Computed values

| compound | space group | method | result |
|---|---|---|---|
| VIr₂Co | Pmmn | PET-OMat-S (machine-learned potential) | unit-cell volume 105.0 Å³; number of atoms in the cell 8; volume per atom 13.12 Å³ |
| KTlI₂ | R3̄m | LDA | unit-cell volume (hexagonal axes, Z = 3) 470.2 Å³ |
| MnV₃Al₂B₄ | Cm | MACE-MPA-0 (machine-learned potential) | conventional cell volume (20 atoms) 199.0 Å³ |
| CsKZn2SbP | C2/m | r²SCAN | volume of the conventional unit cell 719.4 Å³; number of formula units Z 4 |
| LaCuSn | P6₃/mmc | r²SCAN | unit cell volume 151.1 Å³; number of atoms in the cell 6 |
| KLaHfTiO₆ | F4̄3m | PET-OMAD-S (machine-learned potential) | unit cell volume 509.2 Å³; number of formula units Z 4 |
| CaAuAs | P6̄2m | PBEsol+D3(BJ) | volume of the conventional unit cell (9 atoms) 175.4 Å³ |
| SnSi₂GeO₈ | P2 | GGA-PBEsol | cell volume (12 atoms) 109.3 Å³ |
| chromium monoboride (CrB) | Pnma | GGA-PBEsol | unit cell volume (8 atoms) 65.56 Å³ |
| Nb₇N₉ | P3₁21 | r²SCAN | volume of the conventional unit cell (Z = 3) 548.2 Å³ |
| La₂NiS₄ | Fmmm | GGA-PBEsol | unit cell volume 568.2 Å³; number of formula units Z 4; volume per atom 20.29 Å³ |
| normal spinel magnesium aluminum oxide | - | optB86b-vdW | unit cell volume 537.0 Å³; number of atoms in the cell 56 |
| TiCrMo | Imma | HSE | unit cell volume 177.3 Å³; number of formula units Z 4 |
| CoNiCuSn | Pmmm | LDA | unit cell volume (4 atoms) 49.49 Å³ |
| NaTl3Br4 | Cmmm | LDA | conventional cell volume (16 atoms) 509.5 Å³ |
| TiNbCAs | P4/mmm | GGA-PBEsol | unit cell volume (Z = 1) 55.53 Å³ |